orthorhombic YCrS3 (space group Pnma, orthorhombic) was studied in r²SCAN, where its cell volume equals 381.2 Å³ and its number of atoms in the cell equals 20.
Within HSE, In4Al2AsBi5 (space group P3m1) is found to have a unit cell volume of 414.1 Å³ and a number of atoms in the cell of 12.
Within SevenNet-l3i5 (machine-learned potential), orthorhombic RuMnO4 (space group Pmmm, orthorhombic) is found to have a volume of the unit cell (12 atoms) of 124.7 Å³.
Within SevenNet-l3i5 (machine-learned potential), Ga3AlNSb3 (space group P3m1) is found to have a conventional cell volume (Z = 1) of 201.1 Å³ and a volume per atom of 25.13 Å³.
Within GGA-PBEsol, monoclinic CuGaSeTe (space group Cc, monoclinic) is found to have a volume of the unit cell (16 atoms) of 386.4 Å³.
Within r²SCAN, hexagonal ThCo2H6 (space group P6/mmm, hexagonal) is found to have a unit cell volume (9 atoms) of 71.55 Å³.
Within GGA-PBE, tetragonal SnSiGe2 (space group I-42d, tetragonal) is found to have a conventional cell volume of 411.1 Å³ and a number of atoms in the cell of 16.
Within r²SCAN, tetragonal ZrZn2Sn (space group P4/mmm, tetragonal) is found to have a unit cell volume (4 atoms) of 72.56 Å³.
Within r²SCAN, hexagonal V3Mo2B12 (space group P6/mmm, hexagonal) is found to have a unit-cell volume (17 atoms) of 136.0 Å³.
monoclinic BiSbSe3 (space group Cm, monoclinic) was studied in r²SCAN, where its volume of the unit cell (Z = 8) equals 1239 Å³.
zinc-blende ZnSe was studied in r²SCAN, where its conventional cell volume (Z = 4) equals 181.7 Å³.
Within PET-MAD-S 1.6 (machine-learned potential), tetragonal BaAl2S4 (space group P4/nbm, tetragonal) is found to have a unit cell volume (Z = 2) of 361.2 Å³.
Within HSE, monoclinic ScC2 (space group C2/c, monoclinic) is found to have a unit-cell volume (Z = 4) of 138.2 Å³.
Ruddlesden-Popper Ba2SnO4 (space group I4/mmm) was studied in PET-OMat-S (machine-learned potential), where its conventional cell volume (Z = 2) equals 239.6 Å³.
BaPdSb3 (space group Pm-3m) was studied in GGA-PBEsol, where its unit-cell volume equals 148.4 Å³ and its number of atoms in the cell equals 5.
2H-CdI2 was studied in rev-vdW-DF2, where its unit cell volume (Z = 1) equals 107.9 Å³ and its volume per atom equals 35.96 Å³.
Within GGA-PBE, tetragonal HfZrSe4 (space group I-4m2, tetragonal) is found to have a volume of the conventional unit cell of 325.0 Å³ and a number of formula units Z of 2.
Within MACE-MPA-0 (machine-learned potential), orthorhombic Y2BC3 (space group Imm2, orthorhombic) is found to have a volume of the unit cell of 122.3 Å³ and a number of formula units Z of 2.
Within r2SCAN+U, monoclinic LuFe2O4 (space group C2/m, monoclinic) is found to have a unit cell volume (Z = 2) of 172.2 Å³ and a volume per atom of 12.30 Å³.
Within GGA-PBEsol, orthorhombic TaIrZn (space group Cmcm, orthorhombic) is found to have a volume of the conventional unit cell (12 atoms) of 185.4 Å³.
Within EAM (force field), D03 Fe3Ni is found to have a volume of the conventional unit cell (16 atoms) of 176.6 Å³.
Within GGA-PBEsol, B1 NbC is found to have a unit cell volume (8 atoms) of 88.11 Å³ and a volume per atom of 11.01 Å³.
Within PET-OMat-S (machine-learned potential), orthorhombic Cd5Ir6Al (space group Immm, orthorhombic) is found to have a volume of the unit cell of 398.3 Å³, a number of atoms in the cell of 24 and a volume per atom of 16.59 Å³.
orthorhombic Ru3Ir (space group Pmm2, orthorhombic) was studied in OFR2, where its conventional cell volume (4 atoms) equals 54.28 Å³.